Gd5Mo2O12 (gadolinium molybdenum oxide) in C2/m
functional: Meep, on r²SCAN with the gap of HSE06
wire grid's extinction ratio at 193 nm: 19.9 dB
wire grid's transmittance at 193 nm: 36 %